DFT results

At the LDA+U level, GdPdAl (P-62m) shows a total spin moment of 7.28 μB per formula unit.

According to GGA-PBE, KHg4 (I4/mmm) has a total spin moment of 0.00 μB per formula unit.

According to HSE06+D3, InGa2AlAs4 (I-42m) has a total spin moment of 0.00 μB per formula unit.

At the r²SCAN level, AgMn2O4 (C2/c) shows a total spin moment of 0.00 μB per formula unit.

According to WC, W2Mo2RuRhCo10 (Imm2) (remark: another spin order may be lower) has a total spin moment of 1.20 μB per formula unit.

At the optB88-vdW level, B2 CoAl (Pm-3m) shows a total spin moment of 0.00 μB per formula unit.

According to r²SCAN, Na2Sr6N3 (R-3m) has a total spin moment of 0.00 μB per formula unit.

At the r²SCAN level, KIn2O3 (I4/mmm) shows a total spin moment of 0.00 μB per formula unit.

At the r2SCAN+rVV10 level, Cu2MgGeSe4 (Pmn2_1) shows a total spin moment of 0.00 μB per formula unit.

According to r2SCAN+rVV10, Sr3ZnFe2O6 (P4/mmm) (remark: another spin order may be lower) has a total spin moment of 7.47 μB per formula unit.

According to r²SCAN, MoB2P4 (P6_3mc) has a total spin moment of 0.00 μB per formula unit.

According to r²SCAN, LiSc2MgTi2B12 (P6mm) has a total spin moment of 0.00 μB per formula unit.